Calculated properties

InGa7S8 in P3m1 by SevenNet-0+D3(BJ) (machine-learned potential) → conventional cell volume 351.0 Å³, number of atoms in the cell 16
CsAuHg in P6_3/mmc by DFT-PBE → conventional cell volume 227.5 Å³, number of formula units Z 2
Li3RuNi3O8 in R-3m by PET-OMat-S (machine-learned potential) → conventional cell volume (hexagonal axes, Z = 3) 445.7 Å³, volume per atom 9.904 Å³
YFe3 in R-3m by r2SCAN+rVV10 → conventional cell volume (hexagonal axes) 560.9 Å³, number of atoms in the cell 36